{"formula": "GeSi10C", "sg": "P3m1, #156", "case": "-0.75% isotropic strain within the (11-20) plane", "xc": "MACE-MPA-0 (machine-learned potential)", "remark": "without LO-TO splitting", "top zone-centre optical mode [cm-1]": 646}
{"formula": "ZnIrFeV", "sg": "F-43m, #216", "xc": "r2SCAN", "V 3d PDOS per atom integrated over occupied states": 4.0, "vanadium 3d band centre (filled states only, Fermi level at zero) [eV]": -2.34, "Fe 3d PDOS per atom integrated over occupied states": 6.8, "iron 3d band centre (filled states only, Fermi level at zero) [eV]": -2.52, "Ir 5d PDOS per atom integrated over occupied states": 8.1, "iridium 5d band centre (filled states only, Fermi level at zero) [eV]": -3.50}
{"formula": "As3Se4", "sg": "C2/m, #12", "xc": "r2SCAN+rVV10", "volume-specific absorption cross-section σ_abs/V of a small sphere in H₂O (400–700 nm) [μm²/μm³]": 6.5, "volume-specific absorption cross-section σ_abs/V of a small sphere in H₂O (700–1350 nm) [μm²/μm³]": 2.3}
{"formula": "AlBaSi5O2N7", "sg": "P1, #1", "case": "evaluated at temperature T = 300 K", "xc": "r2SCAN", "lattice thermal conductivity along the a axis [W m-1 K-1]": 7.9, "lattice thermal conductivity along the b axis [W m-1 K-1]": 6.6, "lattice thermal conductivity along the c axis [W m-1 K-1]": 6.4}
{"formula": "Ta6ZrC3S6", "sg": "C2/m, #12", "xc": "r2SCAN", "Zr-site Vzz [×10²¹ V/m²]": -6.61, "Zr-site field-gradient asymmetry parameter": 0.06, "magnitude of CQ(Zr) [MHz]": 28.1, "highest NQR transition frequency for Zr [MHz]": 8.43}
{"formula": "Zn3Sb2", "sg": "C2/m", "xc": "r2SCAN + SOC", "remark": "The undoped crystal's own electrons and holes change the coefficient by 10 μV/K or more up to 10²⁰ per cm³ at 300 K, up to 10²⁰ at 600 K and up to 10²⁰ at 900 K, and the second set's often at heavier doping and lower temperature too. Those values, of which some even have their sign reversed, hang on the overlap, and on giving electrons and holes the same relaxation time. r2SCAN can close a real gap. HSE06 gives these bands no gap", "thermopower S (undoped, best-conducting direction, 300 K) [μV K⁻¹]": -41, "thermopower S (undoped, best-conducting direction, 600 K) [μV K⁻¹]": -43, "thermopower S (undoped, best-conducting direction, 900 K) [μV K⁻¹]": -50, "S (undoped, second-best conducting axis, 300 K) [μV K⁻¹]": -22, "S (undoped, second-best conducting axis, 600 K) [μV K⁻¹]": -46, "S (undoped, second-best conducting axis, 900 K) [μV K⁻¹]": -52}
{"formula": "Sr2GeO4", "sg": "Ama2, #40", "xc": "HSE06", "calculated lowest direct bandgap [eV]": 4.97, "calculated SOC-corrected band gap [eV]": 4.97}
{"formula": "Cr2Na2AsS6", "sg": "C2/m, #12", "xc": "r2SCAN", "fully spin-polarised energy range at the top of the valence band [eV]": 0.58, "opposite-spin CBM relative to the overall CBM [eV]": 1.46}
{"formula": "CaCu4P2", "sg": "P42/mnm", "case": "(211) surface, ending in Cu over CuP", "xc": "r2SCAN", "perpendicular relaxation of the outermost copper atoms away from the slab's central plane [Å]": -0.29}
{"formula": "C14H14BrNO4", "sg": "P21", "xc": "r2SCAN+rVV10", "C 2p PDOS per atom integrated over occupied states": 2.7, "barycentre of the filled part of the C 2p band referenced to the valence band edge Ev [eV]": -5.11, "H 1s PDOS per atom integrated over occupied states": 0.7, "barycentre of the filled part of the H 1s band referenced to the valence band edge Ev [eV]": -5.49, "O 2p PDOS per atom integrated over occupied states": 4.4, "barycentre of the filled part of the O 2p band referenced to the valence band edge Ev [eV]": -4.25}
{"formula": "C10H8Cl2Cu2N2", "sg": "P21/c", "xc": "r2SCAN+rVV10", "E above hull [meV atom⁻¹]": 248, "atomization energy per atom [eV per atom]": 4.95, "crystallographic density Dx [g/cm³]": 2.27}
{"formula": "Zn2Cu2Ni3", "sg": "C2/m, #12", "xc": "r2SCAN", "⟨V_Bader⟩(Ni) [Å³]": 11.5, "⟨V_Bader⟩(Cu) [Å³]": 11.6, "⟨V_Bader⟩(Zn) [Å³]": 11.1}